DFT results

r²SCAN gives CsBrF2 (P63/mmc) a volume of the unit cell (8 atoms) of 248.0 Å³ and a volume per atom of 31.00 Å³.

r²SCAN gives Fr3RbCu4 (Pmmm) a volume of the unit cell of 320.3 Å³ and a number of atoms in the cell of 8.

OFR2 predicts that Hf3Zn2In (P4/mmm) has a volume of the unit cell of 110.8 Å³ and a number of atoms in the cell of 6.

HSE06+D3 gives BiTeBr (P21/m) a volume of the unit cell (6 atoms) of 220.1 Å³.

mBEEF gives MgLaAgSi2 (I-4m2) a volume of the unit cell (10 atoms) of 200.9 Å³.

PBE gives Ti3SnV2S4 (P-6m2) a volume of the unit cell (Z = 1) of 155.0 Å³.

r²SCAN gives PbSrZr2O6 (P4/mmm) a volume of the unit cell of 143.5 Å³ and a number of atoms in the cell of 10.

PET-OMAD-S (machine-learned potential) gives CsKPb2Br6 (P4/mmm) a volume of the unit cell of 403.0 Å³ and a number of formula units Z of 1.

r²SCAN gives U2Co2Al (P4/mbm) a volume of the unit cell of 171.7 Å³ and a number of formula units Z of 2.

rev-vdW-DF2 predicts that BN (Fmm2) has a volume of the unit cell (Z = 4) of 71.58 Å³.

r²SCAN+SOC gives B5Bi2As2Sb (R3m) a volume of the unit cell (hexagonal axes, Z = 3) of 517.5 Å³.

r²SCAN gives Nb4AuC3 (P63/mmc) a volume of the unit cell of 210.1 Å³ and a number of atoms in the cell of 16.

PET-OMat-S (machine-learned potential) gives ordered PbSe0.4Te0.6 (I4/mmm) a volume of the unit cell (20 atoms) of 666.6 Å³.

r²SCAN gives Li2CaMg4Al2N6 (P-1) a volume of the unit cell (Z = 1) of 170.2 Å³ and a volume per atom of 11.35 Å³.

r²SCAN gives Al3BiTe2 (I4/mmm) a volume of the unit cell (12 atoms) of 302.7 Å³.

LDA gives zincblende HgO a volume of the unit cell (8 atoms) of 136.2 Å³ and a volume per atom of 17.02 Å³.

BEEF-vdW gives LaPt2Ni (P4/mmm) a volume of the unit cell of 73.93 Å³ and a number of atoms in the cell of 4.

optPBE-vdW gives LaScIn2O6 (R-3) a volume of the unit cell (hexagonal axes) of 465.9 Å³ and a number of formula units Z of 3.

r²SCAN gives Mg2La2Sb2C (I4/mmm) a volume of the unit cell of 353.5 Å³ and a number of atoms in the cell of 14.

r²SCAN predicts that V4C3S2 (P-3m1) has a volume of the unit cell of 106.2 Å³ and a number of formula units Z of 1.

SevenNet-0 (machine-learned potential) gives EuHBr (P4/nmm) a volume of the unit cell (Z = 2) of 127.1 Å³.

r²SCAN gives CsMg4As3 (P4/mmm) a volume of the unit cell (8 atoms) of 216.6 Å³ and a volume per atom of 27.08 Å³.

r²SCAN predicts that Ti2PdIn (P4/mmm) has a volume of the unit cell (Z = 1) of 69.40 Å³.

r²SCAN gives SnNb3S6 (R-3m) a volume of the unit cell (hexagonal axes) of 614.1 Å³ and a number of atoms in the cell of 30.

rev-vdW-DF2 predicts that SrCaBi4O8 (Cm) has a volume of the unit cell of 494.6 Å³ and a number of formula units Z of 2.

r²SCAN+rVV10 gives Ag2ZnSiSe4 (Pc) a volume of the unit cell of 380.6 Å³, a number of formula units Z of 2 and a volume per atom of 23.79 Å³.

PET-OMat-S (machine-learned potential) predicts that La5PSb4 (I4/mmm) has a volume of the unit cell of 673.0 Å³ and a number of formula units Z of 2.

r²SCAN gives Y2RhSi2 (P4/mbm) a volume of the unit cell of 191.2 Å³ and a number of formula units Z of 2.

r²SCAN+rVV10 predicts that Mo4SnSTe9 (Cm) has a volume of the unit cell (30 atoms) of 809.2 Å³.

r²SCAN predicts that ZnSn2O2(PO4)2 (Fdd2) has a volume of the unit cell (120 atoms) of 1498 Å³.

LDA predicts that ordered Sn0.5Ge0.5Te0.5Se0.5 (Pm) has a volume of the unit cell of 211.3 Å³, a number of atoms in the cell of 8 and a volume per atom of 26.41 Å³.

PBEsol predicts that PtCu (P63/mmc) has a volume of the unit cell (4 atoms) of 59.26 Å³.